Calculations on Y4MnOSe6 [P63mc, No. 186] with r2SCAN shifted to the HSE06 gap yield a direct absorption onset at α = 1 μm⁻¹ of 2.91 eV, a calculated E$_{onset}$ − E$_g$ of 0.14 eV, a direct absorption onset at α = 10 μm⁻¹ of 3.11 eV, a direct optical absorption coefficient α at λ = 589 nm of 0.00 per μm and an ideal PCE at 0.5 μm absorber thickness (direct transitions only) of 5.6 %.